When Ti6Pd5Au in Cmmm is calculated with r2SCAN meta-GGA, the formation energy relative to the convex hull is 22 meV/atom, the E$_{coh}$ is 4.86 eV atom⁻¹, the electronic density of states at the Fermi level N(E$_{F}$) is 0.79 per eV per atom, the band-structure Sommerfeld coefficient γ$_{band}$ is 22.4 mJ/(mol K²), the ρ$_{calc}$ is 8.99 g/cm3 and the ΔE$_{f}$ with SOC is -0.535 eV atom⁻¹.
We ran r2SCAN meta-GGA on Sr$_{3}$Ni$_{3}$Si$_{7}$ in Amm2 and found that its formation energy relative to the convex hull is 41 meV/atom, its E$_{coh}$ is 4.49 eV atom⁻¹, its electronic density of states at the Fermi level N(E$_{F}$) is 0.34 per eV per atom, its band-structure Sommerfeld coefficient γ$_{band}$ is 10.4 mJ/(mol K²) and its ρ$_{calc}$ is 4.57 g/cm3.
When NbCrRuZn in F$\bar{4}$3m is calculated with r2SCAN meta-GGA, the formation energy relative to the convex hull is 25 meV/atom, the E$_{coh}$ is 4.63 eV atom⁻¹, the electronic density of states at the Fermi level N(E$_{F}$) is 0.05 per eV per atom, the band-structure Sommerfeld coefficient γ$_{band}$ is 0.48 mJ/(mol K²) and the ρ$_{calc}$ is 8.85 g/cm3.
We ran r2SCAN meta-GGA on NbWAl6 in P4/mmm and found that its formation energy relative to the convex hull is 33 meV/atom, its E$_{coh}$ is 4.80 eV atom⁻¹, its electronic density of states at the Fermi level N(E$_{F}$) is 0.38 per eV per atom, its band-structure Sommerfeld coefficient γ$_{band}$ is 7.12 mJ/(mol K²), its ρ$_{calc}$ is 5.95 g/cm3 and its ΔE$_{f}$ with SOC is -0.297 eV atom⁻¹.
When Sr4Pt2Cu in R-3m is calculated with r2SCAN meta-GGA, the formation energy relative to the convex hull is 92 meV/atom, the E$_{coh}$ is 3.73 eV atom⁻¹, the electronic density of states at the Fermi level N(E$_{F}$) is 0.61 per eV per atom, the band-structure Sommerfeld coefficient γ$_{band}$ is 10.01 mJ/(mol K²), the ρ$_{calc}$ is 6.70 g/cm3 and the ΔE$_{f}$ with SOC is -0.487 eV atom⁻¹.
When Nb$_{6}$CoAs$_{2}$ in P$\bar{6}$2m is calculated with r2SCAN meta-GGA, the formation energy relative to the convex hull is 48 meV/atom, the E$_{coh}$ is 5.87 eV atom⁻¹, the electronic density of states at the Fermi level N(E$_{F}$) is 0.83 per eV per atom, the band-structure Sommerfeld coefficient γ$_{band}$ is 17.55 mJ/(mol K²) and the ρ$_{calc}$ is 8.55 g/cm3.
We ran r2SCAN meta-GGA on Ca8Fe3N8 in C2/m and found that its formation energy relative to the convex hull is 7 meV/atom, its E$_{coh}$ is 4.55 eV atom⁻¹, its electronic density of states at the Fermi level N(E$_{F}$) is 0.12 per eV per atom, its band-structure Sommerfeld coefficient γ$_{band}$ is 5.5 mJ/(mol K²) and its ρ$_{calc}$ is 3.32 g/cm3.
We ran r2SCAN meta-GGA on TiNbAu in P4/nmm and found that its formation energy relative to the convex hull is 8 meV/atom, its E$_{coh}$ is 5.16 eV atom⁻¹, its electronic density of states at the Fermi level N(E$_{F}$) is 0.87 per eV per atom, its band-structure Sommerfeld coefficient γ$_{band}$ is 6.12 mJ/(mol K²), its ρ$_{calc}$ is 10.85 g/cm3 and its ΔE$_{f}$ with SOC is -0.335 eV atom⁻¹.
When W$_{3}$Mo$_{2}$Cr in Cmmm is calculated with r2SCAN meta-GGA, the formation energy relative to the convex hull is 82 meV/atom, the E$_{coh}$ is 6.37 eV atom⁻¹, the electronic density of states at the Fermi level N(E$_{F}$) is 0.46 per eV per atom, the band-structure Sommerfeld coefficient γ$_{band}$ is 6.48 mJ/(mol K²), the ρ$_{calc}$ is 14.58 g/cm3 and the ΔE$_{f}$ with SOC is 0.083 eV atom⁻¹.
When HfNbMo in I4mm is calculated with r2SCAN meta-GGA, the formation energy relative to the convex hull is 47 meV/atom, the E$_{coh}$ is 6.19 eV atom⁻¹, the electronic density of states at the Fermi level N(E$_{F}$) is 1.26 per eV per atom, the band-structure Sommerfeld coefficient γ$_{band}$ is 8.88 mJ/(mol K²), the ρ$_{calc}$ is 11.09 g/cm3 and the ΔE$_{f}$ with SOC is -0.055 eV atom⁻¹.
We ran r2SCAN meta-GGA on Y3Ag in P4/mmm and found that its formation energy relative to the convex hull is 49 meV/atom, its E$_{coh}$ is 3.92 eV atom⁻¹, its electronic density of states at the Fermi level N(E$_{F}$) is 0.88 per eV per atom, its band-structure Sommerfeld coefficient γ$_{band}$ is 8.24 mJ/(mol K²) and its ρ$_{calc}$ is 5.36 g/cm3.
We ran r2SCAN meta-GGA on AgAu$_{2}$Sn$_{4}$ in R$\bar{3}$m and found that its formation energy relative to the convex hull is 42 meV/atom, its E$_{coh}$ is 3.29 eV atom⁻¹, its electronic density of states at the Fermi level N(E$_{F}$) is 0.36 per eV per atom, its band-structure Sommerfeld coefficient γ$_{band}$ is 6.02 mJ/(mol K²), its ρ$_{calc}$ is 9.64 g/cm3 and its ΔE$_{f}$ with SOC is -0.049 eV atom⁻¹.
When V5MnRu4 in P4/mmm is calculated with r2SCAN meta-GGA, the formation energy relative to the convex hull is 55 meV/atom, the E$_{coh}$ is 5.47 eV atom⁻¹, the electronic density of states at the Fermi level N(E$_{F}$) is 0.91 per eV per atom, the band-structure Sommerfeld coefficient γ$_{band}$ is 21.4 mJ/(mol K²) and the ρ$_{calc}$ is 8.87 g/cm3.
We ran r2SCAN meta-GGA on Sr$_{2}$Ir$_{3}$Sn in R$\bar{3}$m and found that its formation energy relative to the convex hull is 110 meV/atom, its E$_{coh}$ is 5.08 eV atom⁻¹, its electronic density of states at the Fermi level N(E$_{F}$) is 0.61 per eV per atom, its band-structure Sommerfeld coefficient γ$_{band}$ is 8.58 mJ/(mol K²), its ρ$_{calc}$ is 11.77 g/cm3 and its ΔE$_{f}$ with SOC is -0.365 eV atom⁻¹.
When V$_{5}$WMo$_{4}$ in P4/mmm is calculated with r2SCAN meta-GGA, the formation energy relative to the convex hull is 3 meV/atom, the E$_{coh}$ is 5.50 eV atom⁻¹, the electronic density of states at the Fermi level N(E$_{F}$) is 0.65 per eV per atom, the band-structure Sommerfeld coefficient γ$_{band}$ is 15.4 mJ/(mol K²), the ρ$_{calc}$ is 9.54 g/cm3 and the ΔE$_{f}$ with SOC is -0.116 eV atom⁻¹.
When Hf$_{6}$Co$_{5}$Ir in Immm is calculated with r2SCAN meta-GGA, the formation energy relative to the convex hull is 0.0 meV/atom, the E$_{coh}$ is 6.28 eV atom⁻¹, the electronic density of states at the Fermi level N(E$_{F}$) is 0.42 per eV per atom, the band-structure Sommerfeld coefficient γ$_{band}$ is 11.8 mJ/(mol K²), the ρ$_{calc}$ is 13.28 g/cm3 and the ΔE$_{f}$ with SOC is -0.542 eV atom⁻¹.
We ran r2SCAN meta-GGA on Ti$_{5}$RuRh$_{4}$ in P4/mmm and found that its formation energy relative to the convex hull is 33 meV/atom, its E$_{coh}$ is 5.93 eV atom⁻¹, its electronic density of states at the Fermi level N(E$_{F}$) is 0.98 per eV per atom, its band-structure Sommerfeld coefficient γ$_{band}$ is 23.1 mJ/(mol K²) and its ρ$_{calc}$ is 8.51 g/cm3.
When La$_{2}$Au$_{2}$Al$_{3}$ in C2/m is calculated with r2SCAN meta-GGA, the formation energy relative to the convex hull is 95 meV/atom, the E$_{coh}$ is 4.33 eV atom⁻¹, the electronic density of states at the Fermi level N(E$_{F}$) is 0.57 per eV per atom, the band-structure Sommerfeld coefficient γ$_{band}$ is 9.45 mJ/(mol K²), the ρ$_{calc}$ is 8.05 g/cm3 and the ΔE$_{f}$ with SOC is -0.711 eV atom⁻¹.
We ran r2SCAN meta-GGA on Ag5Se in P-62m and found that its formation energy relative to the convex hull is 78 meV/atom, its E$_{coh}$ is 2.80 eV atom⁻¹, its electronic density of states at the Fermi level N(E$_{F}$) is 0.18 per eV per atom, its band-structure Sommerfeld coefficient γ$_{band}$ is 2.58 mJ/(mol K²) and its ρ$_{calc}$ is 9.47 g/cm3.
When Ti$_{3}$IrO in Cmcm is calculated with r2SCAN meta-GGA, the formation energy relative to the convex hull is 0.0 meV/atom, the E$_{coh}$ is 6.40 eV atom⁻¹, the electronic density of states at the Fermi level N(E$_{F}$) is 0.66 per eV per atom, the band-structure Sommerfeld coefficient γ$_{band}$ is 7.85 mJ/(mol K²), the ρ$_{calc}$ is 8.71 g/cm3 and the ΔE$_{f}$ with SOC is -1.601 eV atom⁻¹.
When Y$_{3}$PdAl$_{3}$Ge$_{2}$ in P$\bar{6}$2m is calculated with r2SCAN meta-GGA, the formation energy relative to the convex hull is 0.0 meV/atom, the E$_{coh}$ is 4.78 eV atom⁻¹, the electronic density of states at the Fermi level N(E$_{F}$) is 0.37 per eV per atom, the band-structure Sommerfeld coefficient γ$_{band}$ is 7.83 mJ/(mol K²) and the ρ$_{calc}$ is 5.57 g/cm3.
When AgGaAl$_{5}$ in P4/mmm is calculated with r2SCAN meta-GGA, the formation energy relative to the convex hull is 108 meV/atom, the E$_{coh}$ is 3.29 eV atom⁻¹, the electronic density of states at the Fermi level N(E$_{F}$) is 0.41 per eV per atom, the band-structure Sommerfeld coefficient γ$_{band}$ is 6.86 mJ/(mol K²) and the ρ$_{calc}$ is 4.24 g/cm3.
We ran r2SCAN meta-GGA on La2Rh4As3P in P-4m2 and found that its formation energy relative to the convex hull is 43 meV/atom, its E$_{coh}$ is 5.27 eV atom⁻¹, its electronic density of states at the Fermi level N(E$_{F}$) is 0.54 per eV per atom, its band-structure Sommerfeld coefficient γ$_{band}$ is 12.8 mJ/(mol K²) and its ρ$_{calc}$ is 8.60 g/cm3.
We ran r2SCAN meta-GGA on Pd$_{2}$Au$_{3}$Sn$_{2}$ in C2/m and found that its formation energy relative to the convex hull is 64 meV/atom, its E$_{coh}$ is 3.79 eV atom⁻¹, its electronic density of states at the Fermi level N(E$_{F}$) is 0.26 per eV per atom, its band-structure Sommerfeld coefficient γ$_{band}$ is 4.27 mJ/(mol K²), its ρ$_{calc}$ is 13.5 g/cm3 and its ΔE$_{f}$ with SOC is -0.217 eV atom⁻¹.
We ran r2SCAN+rVV10 on Ba$_{2}$CeUSe$_{6}$ in P2$_{1}$/c and found that its formation energy relative to the convex hull is 5 meV/atom, its E$_{coh}$ is 5.12 eV atom⁻¹, its electronic density of states at the Fermi level N(E$_{F}$) is 0.61 per eV per atom, its band-structure Sommerfeld coefficient γ$_{band}$ is 14.3 mJ/(mol K²), its ρ$_{calc}$ is 5.88 g/cm3 and its ΔE$_{f}$ with SOC is -2.024 eV atom⁻¹.
We ran r2SCAN meta-GGA on Zr$_{2}$Cu in C2/m and found that its formation energy relative to the convex hull is 45 meV/atom, its E$_{coh}$ is 5.17 eV atom⁻¹, its electronic density of states at the Fermi level N(E$_{F}$) is 0.93 per eV per atom, its band-structure Sommerfeld coefficient γ$_{band}$ is 6.54 mJ/(mol K²) and its ρ$_{calc}$ is 6.99 g/cm3.
When SrMg$_{3}$Ga in P2$_{1}$/m is calculated with r2SCAN meta-GGA, the formation energy relative to the convex hull is 26 meV/atom, the E$_{coh}$ is 2.16 eV atom⁻¹, the electronic density of states at the Fermi level N(E$_{F}$) is 0.47 per eV per atom, the band-structure Sommerfeld coefficient γ$_{band}$ is 5.55 mJ/(mol K²) and the ρ$_{calc}$ is 2.90 g/cm3.
We ran r2SCAN meta-GGA on ErReB$_{4}$ in Pbam (remark: 4f levels left out) and found that its formation energy relative to the convex hull is 0.0 meV/atom, its electronic density of states at the Fermi level N(E$_{F}$) is 0.25 per eV per atom, its band-structure Sommerfeld coefficient γ$_{band}$ is 3.60 mJ/(mol K²), its ρ$_{calc}$ is 10.79 g/cm3 and its ΔE$_{f}$ with SOC is -0.658 eV atom⁻¹.
We ran r2SCAN meta-GGA on Rh$_{12}$IrPt$_{3}$ in P4/mmm and found that its formation energy relative to the convex hull is 3 meV/atom, its E$_{coh}$ is 5.61 eV atom⁻¹, its electronic density of states at the Fermi level N(E$_{F}$) is 1.35 per eV per atom, its band-structure Sommerfeld coefficient γ$_{band}$ is 50.7 mJ/(mol K²), its ρ$_{calc}$ is 14.88 g/cm3 and its ΔE$_{f}$ with SOC is -0.031 eV atom⁻¹.
When ScMgTi in P4/nmm is calculated with r2SCAN meta-GGA, the formation energy relative to the convex hull is 54 meV/atom, the E$_{coh}$ is 3.45 eV atom⁻¹, the electronic density of states at the Fermi level N(E$_{F}$) is 0.77 per eV per atom, the band-structure Sommerfeld coefficient γ$_{band}$ is 5.46 mJ/(mol K²) and the ρ$_{calc}$ is 3.02 g/cm3.
When La$_{3}$ZnAl$_{3}$Ge$_{2}$ in P$\bar{6}$2m is calculated with r2SCAN meta-GGA, the formation energy relative to the convex hull is 71 meV/atom, the E$_{coh}$ is 4.19 eV atom⁻¹, the electronic density of states at the Fermi level N(E$_{F}$) is 0.32 per eV per atom, the band-structure Sommerfeld coefficient γ$_{band}$ is 6.75 mJ/(mol K²) and the ρ$_{calc}$ is 5.68 g/cm3.
When LaRuAl$_{4}$Si$_{2}$ in P4/mmm is calculated with r2SCAN meta-GGA, the formation energy relative to the convex hull is 5 meV/atom, the E$_{coh}$ is 4.82 eV atom⁻¹, the electronic density of states at the Fermi level N(E$_{F}$) is 0.35 per eV per atom, the band-structure Sommerfeld coefficient γ$_{band}$ is 6.64 mJ/(mol K²) and the ρ$_{calc}$ is 4.60 g/cm3.